DFT results

## Ba4MgTe5 (R-3m)
LDA results
remark: doubtful: it includes the strain energy of another functional's geometry
ΔEf: -1.6 eV per atom

## Ca3CuRhO6 (C2/c, monoclinic)
r²SCAN results
ΔEf: -2.2 eV per atom

## ScPSe3S (P-1, triclinic), N substitutional on Se, site 2i at 0.12 0.54 0.79, in the growth that favours it most
r2SCAN+rVV10 with HSE06 band edges results
formation energy at the VBM for charge state +1: 1.51 eV
formation energy at the VBM for charge state 0: 1.94 eV
formation energy at the VBM for charge state -1: 2.58 eV

## TiCu2Si2 (I4/mmm, tetragonal)
r²SCAN results
ΔEf: -0.3 eV per atom

## Bi3(TeO6)(BO3) (P63, hexagonal)
r²SCAN results
highest linear electro-optical (Pockels) coefficient: 5.96 pm/V
largest EO figure of merit n³r: 61.8 pm/V
largest electro-optic n³r normalised to the permittivity along the field: 1.88 pm/V

## Sc6Pd5Sb (Cmmm, orthorhombic)
r²SCAN results
average QTAIM atomic volume of Sc: 11.2 Å³
average QTAIM atomic volume of Pd: 25.4 Å³
average QTAIM atomic volume of Sb: 30.6 Å³

## LiCoNi4Ga2 (R-3m, rhombohedral), (01-18) face
PBEsol results
electron work function: 4.5 eV

## SrAcAl3O7 (Cmm2, orthorhombic), at 600 K
r²SCAN results
cutoff frequency for 50% of the phonon heat transport in 100 nm grains: 61 cm⁻¹
cutoff frequency for 90% of the phonon heat transport in 100 nm grains: 420 cm⁻¹

## ordered Mg0.5Cd0.5O (Cm, monoclinic)
r²SCAN results
elastic tensor component C11: 180 GPa
elastic tensor component C12: 69.0 GPa
elastic tensor component C13: 92.3 GPa
elastic tensor component C22: 166 GPa
elastic tensor component C23: 96.3 GPa
elastic tensor component C33: 164 GPa

## Pt5Ge2 (C2/c, monoclinic)
r²SCAN results
worst-axis resistivity scaling figure of merit ρ0 × λ: 25.4 ×10⁻¹⁶ Ω m²

## La4Pd2O (I4/mmm, tetragonal)
r²SCAN results
DOS at the Fermi level: 0.82 per eV per atom

## CrNiB (C2/m, monoclinic)
r²SCAN results
DOS at the Fermi level: 0.43 per eV per atom

## MgVFe4 (F-43m, cubic)
r²SCAN results
G: 82.0 GPa
Young's modulus: 201 GPa
Poisson coefficient: 0.22
density ρ: 6.17 g/cm³
incompressibility K: 121 GPa
elastic anisotropy (universal index): 0.16

## Ba2Tb2Co4O11 (P2)
r2SCAN+U results
transport spin polarization Pt: 5 %

## Co5Pd (P-3m1)
BLYP results
magnetic moment: 1.5 μB/atom

## TiTeO3F2 (P21/m)
r2SCAN+rVV10 results
effective hole mass along a direction 3° from the a axis: 2.6 m0
mh* along b: 3.9 m0
valence-band hole effective mass at an angle of 3° to the reciprocal axis c*: 13 m0